DFT results

compound	space group	case	functional	remark	result
Ir3LaBa2O12	R-3m, no. 166	-	r²SCAN	-	ΔE_f -1.76 eV/atom
Y5Pd2Sb	I4/mcm	-	r²SCAN	metallic, and in good metals electrons carry most of the heat	Pugh's ratio B/G 2.98; longitudinal sound velocity v_L 4.03 km/s; sound velocity v_T (shear mode) 1.94 km/s; Debye velocity 2.18 km/s; Θ_D 220 K; theoretical minimum κ_L 0.50 W/(m·K)
TaYO4	Cmc21, no. 36	uniaxial strain ε = +1.5% along [001]	r²SCAN	-	effective mass of electrons 1.54 m0
Ge7Si25	P1	holes	r2SCAN + SOC	The undoped crystal's own electrons and holes change the coefficient by 10 μV/K or more up to 10¹⁸ per cm³ at 600 K and up to 10¹⁹ at 900 K, and the second set's often at heavier doping and lower temperature too. Those values hang on the gap, and on giving electrons and holes the same relaxation time. r2SCAN usually makes a gap too narrow. HSE06 gives these bands a gap of 1.03 eV	thermoelectric power (TEP) at room temperature with doping of 1e+18 per cubic centimetre 440 μV K⁻¹; thermoelectric power (TEP) at room temperature with doping of 1e+19 per cubic centimetre 253 μV K⁻¹; thermoelectric power (TEP) at room temperature with doping of 1e+20 per cubic centimetre 111 μV K⁻¹; thermoelectric power (TEP) at room temperature with doping of 1e+21 per cubic centimetre 34 μV K⁻¹